First-principles data

Within GFN1-xTB (tight binding), Ga5PAs4 (I-4) (remark: without LO-TO splitting) is found to have a maximum zone-center phonon frequency (no LO-TO splitting) of 302 cm-1.
FeAlO(PO4) (P21/c) was studied in r2SCAN+U (remark: without LO-TO splitting), where its maximum zone-center phonon frequency (no LO-TO splitting) equals 1178 cm-1.